Simulation summary

r2SCAN run on Ti₂CoRhAs₂ in Pm, no. 6 finished: B/G ratio = 2.24, speed of sound (longitudinal) = 6.16 km/s, S-wave velocity VS = 3.26 km/s, average acoustic velocity = 3.64 km/s, ΘD = 434 K, κ_min = 1.1 W/m-K
MACE-MPA-0 (machine-learned potential) run on ZrCoPtAl in F-43m, no. 216 finished: enthalpy of formation = -0.72 eV atom⁻¹
r²SCAN+rVV10 run on RbAgSrCl₄ in P2₁/m, no. 11 finished: m*h,b = 0.79 m_0, effective hole mass along a direction tilted 9° from the normal to the b–c plane = 15 m_0, hole effective mass at 9° from the c axis = 29 m_0
HSE06 run on In₂SnSe₄ in C2/m, no. 12 finished: computed band-gap energy = 0.14 eV
r2SCAN run on BaSrAuSi₃ in Fmmm, no. 69 finished: real part of the dielectric function at 633 nm = 10, ε2 at 633 nm = 14
r²SCAN+U run on Sr₆Co₅O₁₅ in C2, no. 5, for T = 300 K finished: median heat-carrier speed in the least thermally conductive direction = 1.9 km/s, median phonon scattering time for heat-carrying modes in the direction of poorest heat conduction = 3.7 ps
r²SCAN+rVV10 run on Ge₅Se₇ in C2/m, no. 12, (101)-oriented surface finished: surface formation energy = 0.29 J/m²
r²SCAN+rVV10 run on P4₂/mnm IrO₂(100)/Fm-3m CeO₂(110) junction (remark: this method failed a lab check: work of separation) finished: work of interfacial separation = 1.51 J/m²
HSE06 run on ordered Hg₀.₅Zn₀.₅S in Pmn2₁, no. 31, Tm dopant on a Hg site (remark: 4f levels left out) finished: donor level (+1/0) above Ev = 1.48 eV, donor level (+1/0) below Ec = 0.01 eV
r2SCAN run on In₇GeIrO₈ in F-43m, no. 216 (remark: signs depend on the cell's orientation) finished: EO coefficient r41 = -5.44 pm/V
r²SCAN shifted to the HSE06 gap run on Na3Np3HfS8 in R-3m finished: ideal PCE at 0.5 μm absorber thickness (direct transitions only) = 28.3 %
optB88-vdW run on TaW₄Ge₂Si₈ in I4/mmm, no. 139, Al dopant on a Si site (site 2 of 4), 6.25% Al doping finished: N(E) within ~0.4 eV of EF = 0.216 states/eV per atom